First-principles data

Formula  Symmetry  Method  Remark  Result
LiInFe4O8  No. 216  MACE-MPA-0 (machine-learned potential)  not the ground state  unit cell volume (56 atoms) 654.6 Å³
WMo3Se8  P-6m2  rev-vdW-DF2  -  unit cell volume 246.3 Å³; number of atoms in the cell 12; volume per atom 20.52 Å³
AuPd  No. 156  DFT (LDA)  -  unit cell volume (Z = 2) 61.82 Å³
Ti4H7  No. 215  DFT (r2SCAN)  -  unit cell volume 84.04 Å³; number of atoms in the cell 11
Ba4MnNb3O12  No. 229  DFT (r2SCAN)  -  unit cell volume 557.6 Å³; number of formula units Z 2
FeNiRuGe  No. 216  DFT (r2SCAN)  -  unit cell volume 201.3 Å³; number of atoms in the cell 16
SrCoF6  R-3m  PBE+U  -  unit cell volume (hexagonal axes, Z = 3) 310.3 Å³
strontium gallate  No. 14  PBE0  -  unit cell volume (Z = 8) 809.8 Å³; volume per atom 14.46 Å³
TlInAl2Po4  P4/nbm  DFT (r2SCAN)  -  unit cell volume (16 atoms) 538.2 Å³
BiAuO2  No. 19  DFT (r2SCAN)  -  unit cell volume (Z = 4) 277.3 Å³
TaMoN2  P-6m2  DFT (r2SCAN)  -  unit cell volume 82.88 Å³; number of atoms in the cell 8
Mg2ZnS3  No. 9  DFT (r2SCAN)  -  unit cell volume 518.9 Å³; number of atoms in the cell 24; volume per atom 21.62 Å³
La4YAl3O12  No. 2  DFT (PBEsol)  -  unit cell volume (Z = 1) 237.3 Å³
HgAlGaSe2Te2  No. 5  DFT (PBEsol)  -  unit cell volume 399.9 Å³; number of atoms in the cell 14
TiCrN2  No. 74  PET-OMat-S (machine-learned potential)  -  unit cell volume 294.2 Å³; number of atoms in the cell 32; volume per atom 9.193 Å³
LaSc3O6  P3m1  MACE-MPA-0 (machine-learned potential)  -  unit cell volume (10 atoms) 126.2 Å³
CrCo2PtN  P4/mmm  SevenNet-l3i5 (machine-learned potential)  -  unit cell volume 55.68 Å³; number of formula units Z 1
GaAlBAs3  No. 156  DFT (r2SCAN)  -  unit cell volume (Z = 1) 118.9 Å³
LaCuNiP2  No. 119  MACE-MPA-0 (machine-learned potential)  -  unit cell volume 161.3 Å³; number of formula units Z 2
BaRh3Pb2  P6/mmm  DFT (PBEsol)  -  unit cell volume 129.8 Å³; number of atoms in the cell 6
CaPtAl4  No. 63  DFT (r2SCAN)  -  unit cell volume (24 atoms) 449.1 Å³
CaAuZn2Si  No. 107  hybrid DFT (HSE06)  -  unit cell volume 191.1 Å³; number of atoms in the cell 10
BaLa2Ge2S8  No. 9  r2SCAN+rVV10  -  unit cell volume 1338 Å³; number of formula units Z 4
Fe2CoNi  P4/mmm  DFT (PBEsol)  -  unit cell volume 43.16 Å³; number of formula units Z 1; volume per atom 10.79 Å³
Pb6S2Te3Se  No. 8  DFT (PBEsol)  -  unit cell volume 715.3 Å³; number of formula units Z 2
TaRu2CrN4  R3m  DFT (r2SCAN)  -  unit cell volume (hexagonal axes) 242.7 Å³; number of formula units Z 3; volume per atom 10.11 Å³
La4Ir9Si2  No. 164  r2SCAN+rVV10  -  unit cell volume 540.3 Å³; number of formula units Z 2
ordered Ge0.25Si0.75O2  No. 5  DFT (PBE)  -  unit cell volume 349.4 Å³; number of atoms in the cell 24
MnRuCo2Pt2Ni2  P4/mmm  DFT (r2SCAN)  -  unit cell volume (16 atoms) 204.3 Å³; volume per atom 12.77 Å³
bct indium  -  r2SCAN+rVV10  -  unit cell volume 51.54 Å³; number of atoms in the cell 2
TiVB4  No. 191  rVV10  -  unit cell volume 49.50 Å³; number of atoms in the cell 6
barium monoferrite  No. 182  hybrid DFT (HSE06)  -  unit cell volume (14 atoms) 228.3 Å³